First-principles data

[TM] Pt₆SbZn (P4/mmm), +2.4% (001) biaxial strain: D(E) averaged from about 0.2 eV below to about 0.2 eV above EF = 0.584 states/eV per atom
[r2SCAN meta-GGA] Ga₂Pt₂SrZr (P3̄m1): DOS at EF = 0.63 per eV per atom
[HSE06+SOC] interface of In₀.₁₂₅Al₀.₇₅Ga₀.₁₂₅Sb with Al₀.₆₂₅Ga₀.₃₇₅As₀.₀₆₂₅Sb₀.₉₃₇₅ on Al₀.₅₆₂₅Ga₀.₄₃₇₅Sb(001): CBM of Al₀.₆₂₅Ga₀.₃₇₅As₀.₀₆₂₅Sb₀.₉₃₇₅ relative to In₀.₁₂₅Al₀.₇₅Ga₀.₁₂₅Sb = -0.032 eV, VBM of In₀.₁₂₅Al₀.₇₅Ga₀.₁₂₅Sb relative to Al₀.₆₂₅Ga₀.₃₇₅As₀.₀₆₂₅Sb₀.₉₃₇₅ = 0.000 eV, calculated band gap Eg of In₀.₁₂₅Al₀.₇₅Ga₀.₁₂₅Sb = 1.337 eV, calculated band gap Eg of Al₀.₆₂₅Ga₀.₃₇₅As₀.₀₆₂₅Sb₀.₉₃₇₅ = 1.305 eV
[r2SCAN meta-GGA] Al₈Cr₄Nd (I4/mmm), (101) facet, outermost layer NdCr₂Al₂, subsurface Al: work function φ = 3.75 eV
[HSE06+SOC] CuLaSn (P6₃/mmc): a-axis electrical conductivity per relaxation time σ/τ of the undoped material at 300 K = 140 ×10¹⁸ per Ω m s, a-axis electrical conductivity per relaxation time σ/τ of the undoped material at 600 K = 140 ×10¹⁸ per Ω m s, a-axis electrical conductivity per relaxation time σ/τ of the undoped material at 900 K = 140 ×10¹⁸ per Ω m s, undoped electrical conductivity over relaxation time along the c axis at 300 K = 42 ×10¹⁸ per Ω m s, undoped electrical conductivity over relaxation time along the c axis at 600 K = 44 ×10¹⁸ per Ω m s, undoped electrical conductivity over relaxation time along the c axis at 900 K = 49 ×10¹⁸ per Ω m s
[r2SCAN+rVV10] ordered CdGeAs₁.₅P₀.₅ (C2): gravimetric heat capacity at constant volume (298 K) = 0.296 J/(g K)
[r2SCAN+SOC] PtAu2F6 (P21/c), electrons (remark: The undoped crystal's own electrons and holes change the coefficient by 10 μV/K or more up to 10¹⁹ per cm³ at 600 K and up to 10²⁰ at 900 K, and the second set's often at heavier doping and lower temperature too. Those values, of which some even have their sign reversed, hang on the gap, and on giving electrons and holes the same relaxation time. r2SCAN usually makes a gap too narrow. HSE06 gives these bands a gap of 1.52 eV): S (300 K, doping 1e+18 cm⁻³) = -656 uV/K, S (300 K, doping 1e+19 cm⁻³) = -458 uV/K, S (300 K, doping 1e+20 cm⁻³) = -264 uV/K, S (300 K, doping 1e+21 cm⁻³) = -94 uV/K
[GGA-PBEsol] Ag2InGaO4 (P-6m2): compression modulus = 136 GPa
[r2SCAN+U] Rb8Ni3O8 (C2/m): energy above the hull (EAH) = 25 meV/atom, volumetric mass density = 3.74 g/cm3
[r2SCAN meta-GGA] Mn₁₁TiZr (Cm): DOS at EF = 0.47 per eV per atom
[r2SCAN+rVV10] Na₂Se (110) on top of Na₂O (110): W_sep = 0.471 J m⁻², shortest distance across the interface = 2.23 angstrom, potential step due to the interface dipole = 0.318 eV
[r2SCAN meta-GGA] Ag6MgS4 (P42/nmc): ΔEf = -0.36 eV/atom
[r2SCAN meta-GGA] AgLa₂Sn (P4/mmm): σ_abs/V for a small spherical nanoparticle in water at λ = 400–700 nm = 19 μm²/μm³, σ_abs/V for a small spherical nanoparticle in water at λ = 700–1350 nm = 5.7 μm²/μm³
[r2SCAN shifted to the HSE06 gap] CdOSSr (P6₃mc): refractive index for 589 nm light polarised normal to the c axis = 2.20, n (E ∥ c, λ = 589 nm) = 2.13
[r2SCAN meta-GGA] Fe₅Ir₆W (Immm): EFG Vzz (W) = 4.96 ×10²¹ V/m²
[r2SCAN+rVV10] bobierrite (Mg₃(PO₄)₂·8H₂O): magnetic moment = 0.00 μB per atom
[r2SCAN with hybrid band edges] a-Si₀.₉Mg₀.₁O₁.₉/SiGe₃ interface (remark: a learned potential made the glass; this method failed its lab check): electron injection barrier = 3.757 eV, hole injection barrier = 4.295 eV
[DFT-LDA] Fe4Co8InGa3 (Pm-3m): D(E) averaged from about 0.4 eV below to about 0.4 eV above EF = 0.795 states/eV per atom, spin polarization ratio near the Fermi energy = -40.18 %, largest local magnetic moment (spin contribution) = 2.709 Bohr magnetons
[GGA-PBEsol] Fe₅Ni (P4/mmm), -1.5% strain applied along the [001] axis (remark: not the ground state): lowest zone-center optical phonon frequency (negative if imaginary) = 82.84 1/cm
[HSE06+SOC] AuBa₂N (R3̄m): intrinsic electrical conductivity divided by the relaxation time at 600 K = 0.0018 ×10¹⁸ per Ω m s, intrinsic electrical conductivity divided by the relaxation time at 900 K = 0.066 ×10¹⁸ per Ω m s
[r2SCAN meta-GGA] Mg₆O₈Ti (Fm3̄m): compression modulus = 148 GPa
[DFT-LDA] CoCsH₆Zn (P312): conduction-band effective mass = 0.80 m0
[r2SCAN meta-GGA] Ga₃Sr₄Zn (Imm2): EFG Vzz (Zn) = -6.41 ×10²¹ V/m², quadrupole asymmetry parameter for zinc = 0.87, abs(CQ) for Zn = 18.9 MHz, position of the highest-frequency peak in the zinc NQR spectrum = 5.11 MHz
[r2SCAN+rVV10] Ba₃P₄Pd (Immm): barium 5d density of states at the Fermi energy per eV per barium atom = 0.17, palladium 4d density of states at the Fermi energy per eV per palladium atom = 0.29, phosphorus 3p density of states at the Fermi energy per eV per phosphorus atom = 0.23
[r2SCAN+rVV10] amorphous Ta65Al27Zr8 oxide (remark: a learned potential made the glass; this method failed its lab check; its conductivities tend to be low): kAF (T = 600 K) = 0.807 W/(m K)
[r2SCAN meta-GGA] PdSnY (P6̄2m): ⟨q_Bader⟩(Y) = 1.69 e, ⟨q_Bader⟩(Pd) = -1.36 e, ⟨q_Bader⟩(Sn) = -0.33 e
[r2SCAN meta-GGA] Li₄O₆OsTi (C2): DOS effective mass md* of the conduction band = 11 m0, Nc at 300 K = 9.7e+20 per cm³, separation between the lowest conduction band and the next one of the same spin = 0.06 eV, hole effective mass = 5.0 m0, valence band DOS mass = 6.8 m0, effective density of states for holes at T = 300 K = 4.4e+20 per cm³
[r2SCAN meta-GGA] yttrium niobate (P2/c): compression modulus = 162 GPa
[HSEsol] Co₃FePd₂ (P3̄m1): magnetic moment = 1.62 μB per atom
[r2SCAN meta-GGA] 6H-perovskite Ba₃InIr₂O₉: max. atomic-sphere spin moment ms = 0.16 Bohr magnetons
[r2SCAN with HSE06 band edges] AsRuV (F4̄3m), point defect N_As (remark: further charges may be stable): free-to-bound emission linewidth at 300 K (electron capture in charge state +2) = 0.20 eV
[r2SCANh] ordered In₀.₅Al₀.₅P₀.₂₅Sb₀.₇₅ (P4̄m2): cell volume per atom = 29.6 A^3/atom